{"compound": "tetragonal Ni3Pt2Mo3Mn2", "space_group": "P4/mmm", "method": "v2-sregTM", "remark": "another spin order may be lower", "net magnetic moment [μB per formula unit]": 8.19}
{"compound": "Pt4CoNi", "space_group": "P4/nmm", "method": "PBEsol", "remark": "another spin order may be lower", "total spin moment [μB per formula unit]": 4.08}
{"compound": "hexagonal BiRhDy", "space_group": "P-62m", "method": "r2SCAN", "remark": "4f moments left out", "net magnetic moment [μB/formula unit]": 0.00}
{"compound": "orthorhombic VSr3Sb3", "space_group": "Cmce", "method": "r2SCAN", "remark": "the magnetic order is undecided", "magnetic moment per formula unit [μB]": 0.00}
{"compound": "monoclinic SiB2O5", "space_group": "C2", "method": "r2SCAN", "total magnetic moment per formula unit [μB]": 0.00}
{"compound": "hexagonal Ir3Sc", "space_group": "P63/mmc", "method": "PBE", "magnetic moment [μB/formula unit]": 0.00}
{"compound": "orthorhombic CrHgF8", "space_group": "Cmmm", "method": "r²SCAN+rVV10", "remark": "the magnetic order is undecided", "total magnetic moment [μB/formula unit]": 0.00}
{"compound": "tetragonal Co2AgTi", "space_group": "P4/mmm", "method": "AM05", "remark": "another spin order may be lower", "magnetic moment [μB per formula unit]": 0.79}
{"compound": "monoclinic Hf13Eu4N21", "space_group": "C2/m", "method": "PBEsol", "remark": "the magnetic order is undecided", "magnetic moment [μB per formula unit]": 24.80}
{"compound": "Ni5CuIn2", "space_group": "Pbam", "method": "r2SCAN", "magnetic moment per formula unit [μB]": 0.69}
{"compound": "hexagonal NiFe7", "space_group": "P-6m2", "method": "PBEsol", "remark": "another spin order may be lower", "magnetic moment [μB per formula unit]": 1.65}
{"compound": "InSb", "method": "HSE06+D3", "total spin moment per formula unit [μB]": 0.00}